{"compound": "BiRh2Li", "space_group": "Fm-3m, no. 225", "method": "DFT (r2SCAN)", "conventional cell volume [Å³]": 249.0, "number of formula units Z": 4}
{"compound": "BaCa3Pd", "space_group": "P63/mmc", "method": "DFT (PBEsol)", "unit cell volume (Z = 2) [Å³]": 379.0}
{"compound": "SnPb3Se4", "space_group": "P4/mmm, no. 123", "method": "DFT (PBE)", "unit cell volume [Å³]": 235.9, "number of atoms in the cell": 8}
{"compound": "V2MgS4", "space_group": "Pnnm, no. 58", "method": "DFT (PBEsol)", "unit cell volume [Å³]": 224.4, "number of formula units Z": 2}